DFT results

Compound	Space group	Case	Theory	Surface energy γ [J m-2]
Gd4Sb3	I-43d	(321) surface	r2SCAN+rVV10	1.14
Sr₄Ga₂HfWO₁₂	P4/m	(1 1 0) facet	DFT-r2SCAN	1.27
LaTiGe₃	P6₃/mmc	(112̄0) facet	DFT-r2SCAN	1.23
Y2SnSb	Cmcm	(010) surface	DFT-r2SCAN	0.65